First-principles data

r2SCAN+U+rVV10 predicts that CrCl2F (space group Immm) has an electron effective mass parallel to the layers of 1.6 m0, an electron DOS effective mass of 6.2 m0, an effective conduction band density of states (300 K) of 3.8e+20 cm^-3, an energy separation to the next conduction band of the same spin of 0.21 eV, an effective hole mass of 2.6 m0 and a hole eff. mass (in-plane) of 2.2 m0.